Calculated properties

Within r2SCAN + SOC, holes in (NH4)2SrFe(CN)6·2H2O (C2/c) (remark: The holes are so heavy that they may hop rather than move in bands, which the calculation assumes) is found to have a thermoelectric power at 300 K and a carrier density of 1e+18 cm⁻³ of 722 μV K⁻¹, a thermoelectric power at 300 K and a carrier density of 1e+19 cm⁻³ of 523 μV K⁻¹, a thermoelectric power at 300 K and a carrier density of 1e+20 cm⁻³ of 327 μV K⁻¹ and a thermoelectric power at 300 K and a carrier density of 1e+21 cm⁻³ of 145 μV K⁻¹.

Within r2SCAN meta-GGA, Bi3O4F (P2/c, #13) is found to have an electron effective mass m* of 0.50 m_e.

CuTaSi (Imma, #74) was studied in r2SCAN meta-GGA, where its plasma energy ħω_p equals 2.55 eV, its root-mean-square Fermi velocity equals 5.34 ×10⁵ m/s, its product of resistivity and mean free path equals 42.6 ×10⁻¹⁶ Ω m², its ωp,min equals 2.31 eV, its maximum plasma frequency equals 2.78 eV and its electrical resistivity times electron mean free path (ρ·λ) for transport along the best axis equals 37.1 ×10⁻¹⁶ Ω m².

Within r2SCAN+U+rVV10, Fe2PbCl6 (C2/c, #15) is found to have a centre of gravity of the occupied Cl 3p states with respect to the top of the valence band of -2.59 eV.

Within r2SCAN+rVV10, DyPSe4 (P-1, #2) is found to have an electron effective mass m* of 0.76 m_e.

Sr2RhIrO8 (P-1) was studied in r2SCAN meta-GGA, where its bulk modulus equals 69 GPa.

Within r2SCAN meta-GGA, TaCuCa2O6 (P21/m, #11) is found to have a Pugh's ratio B/G of 1.92, a compressional wave velocity of 5.96 km/s, a S-wave velocity VS of 3.31 km/s, an average acoustic velocity of 3.68 km/s, a θD of 481 K and a minimal lattice thermal conductivity (k_min) of 1.3 W/(m·K).

Within PET-OMAD-S (machine-learned potential), Cd4SSeTe2 (P3m1, #156) is found to have a GH of 14.54 GPa, a polycrystalline Young's modulus (Hill) of 39.43 GPa, an elastic constant C11 of 64.82 GPa, an elastic constant C12 of 37.32 GPa, an elastic constant C13 of 31.97 GPa and an elastic constant C33 of 78.37 GPa.

SnAgSc (P63mc, #186) was studied in WC, where its calculated bandgap energy equals 0.00 eV.

A (100) thin film of IrFe3 (t_film ≈ 8 Å, surface ∥ parent {0001}_hex) was studied in HISS (remark: doubtful), where its E_vac − EF equals 4.79 eV.

Within r2SCAN+rVV10, a tetragonal HfSiS(001)/cubic MgTe2(100) junction (remark: this method failed a lab check: work of separation) is found to have a separation work of 0.37 J m⁻².

Within r2SCAN meta-GGA, Si6B7P7H36 (R3, #146) is found to have a V/N of 44.2 A^3/atom.

a (110)-oriented zinc polonide surface (F-43m, #216) was studied in r2SCAN+rVV10, where its surface energy per unit area equals 0.36 J m⁻².

Within r2SCAN+rVV10 shifted to the HSE06 gap, HAsTeO5 (P21/c, #14) is found to have a b-axis refractive index at 589 nm of 1.92, a refractive index for 589 nm light polarised parallel to the c-axis of 1.92 and an index of refraction along a at a wavelength of 589 nm of 2.05.

PdLa7Cl12 (P-1, #2) was studied in HSE06 hybrid DFT, where its magnitude of the largest La magnetic moment within atomic spheres equals 0.53 Bohr magnetons.

Sc5CSe5 (C2/m, #12) was studied in r2SCAN meta-GGA, where its absorption cross section per unit volume of a small sphere in water from 400 to 700 nm equals 7.2 μm²/μm³ and its absorption cross section per unit volume of a small sphere in water from 700 to 1350 nm equals 3.0 μm²/μm³.

wurtzite-derived Zn2PN3(100) covered by orthorhombic SrSi6N8(010) was studied in r2SCAN+rVV10 with HSE06 band edges, where its valence band step from Zn2PN3 to SrSi6N8 equals -0.03 eV and its conduction band step from Zn2PN3 to SrSi6N8 equals 0.20 eV.

Within r2SCAN+rVV10, Sr6SbP3 (P21/m, #11) is found to have a ⟨q_Bader⟩(Sr) of 1.39 e, a ⟨q_Bader⟩(Sb) of -2.06 e and a ⟨q_Bader⟩(P) of -2.10 e.

Pd3Sr2Ba2 (C2/m, #12) was studied in r2SCAN meta-GGA, where its V/N equals 33.5 A^3/atom.

Experimentally, HfTiO4 (orthorhombic, Pbcn) has a refractive index of 2.08 (film, at 550 nm, as deposited, XPS Hf:Ti 0.48:0.52). Within GGA-PBEsol, hafnium titanate (P-421m, #113) is found to have an average high-frequency dielectric constant of 6.154, a long-wavelength index of refraction (isotropic average) of 2.481 and a signed birefringence (nε − nω) of 0.141.

Within GGA-PBEsol, TaLaMg2Se6 (R-3, #148) is found to have a V/N of 25.4 A^3/atom.

Ca3Co8B6 (Fmmm) was studied in r2SCAN meta-GGA, where its density of states at the Fermi energy equals 0.36 per eV per atom.

Sr3IO7 (Cm, #8) was studied in r2SCAN meta-GGA, where its net spin moment equals 0.00 μ_B/atom.

Within r2SCAN + SOC, FeIr3 (Pm-3m) is found to have a m_orb(Ir) for M ∥ c of -0.036 Bohr magnetons and a μ_orb of Ir (spins ∥ a) of -0.037 Bohr magnetons.